DFT results

LiMgAl$_6$ (space group Fm$\bar{3}$m), spin-orbit: if heavy; isotropic Eliashberg theory in r2SCAN; T$_c$ from the isotropic Eliashberg equations using r2SCAN with any SOC correction applied: 1.0 K